Calculated properties

## TiCu2F6 [P42/mnm]
r2SCAN results
unit-cell volume: 220.7 Å³
number of formula units Z: 2